G0W0+BSE gives C2H8N2 [#14] (external pressure of 2 GPa) an E_B of the lowest-lying direct exciton of 0.786 eV, a lowest bright exciton energy of 6.750 eV and a real part of the complex refractive index at 589 nm with excitonic effects of 1.641.
Experiment gives MgO (Fm-3m) a refractive index of 1.74 (at 589 nm). Experiment gives MgO (rocksalt, Fm-3m) an exciton binding energy of 140 meV. HSE06+BSE predicts that B4 magnesium oxide has an E_B of the lowest-lying direct exciton of 0.690 eV, a lowest bright exciton energy of 4.386 eV and a real part of the complex refractive index at 589 nm with excitonic effects of 1.753.